Computed values

| Crystal | Symmetry | Functional | Remark | Onset of direct absorption at 1 per μm [eV] | Calculated onset above band gap [eV] | Onset of direct absorption at 10 per μm [eV] | Direct absorption at 589 nm [per μm] | Efficiency of an ideal solar cell 0.5 μm thick by direct absorption [%] |
|---|---|---|---|---|---|---|---|---|
| AmVO₄ | Fddd | r2SCAN shifted to the HSE06 gap | - | 3.11 | 0.02 | 4.51 | 0.00 | 2.3 |
| Li₂LaAcF₈ | I4̄ | r2SCAN shifted to the HSE06 gap | - | 9.56 | 0.01 | 9.67 | 0.00 | 0.0 |
| CsTlCdBr₄ | P2₁/m | r2SCAN shifted to the HSE06 gap + spin-orbit coupling | - | 4.24 | 0.19 | 4.45 | 0.00 | 0.0 |
| RbTlBeF4 | P21/m | r2SCAN shifted to the HSE06 gap | - | 6.17 | 0.07 | 6.27 | 0.00 | 0.0 |
| PbB12H12 | P31c | r2SCAN shifted to the HSE06 gap + spin-orbit coupling | - | 4.21 | 0.19 | 4.30 | 0.00 | 0.0 |
| C₁₆H₂₀BrN | P2₁ | r2SCAN+rVV10 shifted to the HSE06 gap | - | 4.49 | 0.01 | 4.54 | 0.00 | 0.0 |
| Li2LaCeO2Se2 | P4mm | r2SCAN shifted to the HSE06 gap | - | 3.15 | 0.17 | 5.95 | 0.00 | 2.5 |
| Na₂ZrGe₂O₇ | P1̄ | r2SCAN shifted to the HSE06 gap | - | 6.10 | 0.42 | 6.62 | 0.00 | 0.0 |
| Sr₆N₃Cl₂F | P3̄m1 | r2SCAN shifted to the HSE06 gap | - | 2.94 | 0.18 | 3.35 | 0.00 | 5.0 |
| Ba₂La₂NiW₂O₁₂ | R3̄m | r2SCAN+U shifted to the HSE06 gap | - | 4.22 | 0.13 | 5.00 | 0.00 | 0.0 |
| Er₂B₂O₅Cl₂ | Pbam | r2SCAN shifted to the HSE06 gap | 4f levels left out | 7.01 | 0.39 | 7.38 | 0.00 | 0.0 |
| Bi₅O₇I | Ibca | r2SCAN+rVV10 shifted to the HSE06 gap | - | 3.92 | 0.21 | 4.15 | 0.00 | 0.1 |
| RbK₃As₂O₅ | Cm | r2SCAN shifted to the HSE06 gap | - | 4.64 | 0.09 | 4.81 | 0.00 | 0.0 |
| CmIrH6 | R-3m | r2SCAN shifted to the HSE06 gap | - | 3.18 | 0.16 | 3.71 | 0.00 | 2.8 |
| CdI₂ | R3̄m | r2SCAN shifted to the HSE06 gap + spin-orbit coupling | - | 3.36 | 0.41 | 3.89 | 0.00 | 1.8 |
| C₁₇H₁₆ClCuN₃O₂ | P2₁ | r2SCAN+rVV10 shifted to the HSE06 gap | - | 2.95 | 0.01 | 4.54 | 0.00 | 2.1 |